Computed values

tetragonal Mg3CdTe4 (space group P-4m2, tetragonal) by r²SCAN → temperature derivative of the conduction band minimum energy at 300 K without thermal expansion -0.30 meV/K, CBM ZPR (fixed lattice) -32 meV, CB edge energy shift ΔEc at 300 K excluding lattice expansion -106 meV
orthorhombic Cu2HgSiS4 (space group Pmn21, orthorhombic) by r²SCAN → VBM shift per unit temperature at 300 K excluding lattice expansion 0.04 meV/K, zero-point shift ΔE_VBM without lattice expansion 28 meV, VBM renormalization at 300 K without thermal expansion 32 meV
ilmenite-type zinc metagermanate by r²SCAN → VBM shift per unit temperature at 300 K excluding lattice expansion 0.35 meV/K, zero-point shift ΔE_VBM without lattice expansion 311 meV, VBM renormalization at 300 K without thermal expansion 365 meV
Ruddlesden-Popper Ba2ZrO4 (space group I4/mmm, tetragonal) by r²SCAN → VBM shift per unit temperature at 300 K excluding lattice expansion 0.35 meV/K, zero-point shift ΔE_VBM without lattice expansion 286 meV, VBM renormalization at 300 K without thermal expansion 337 meV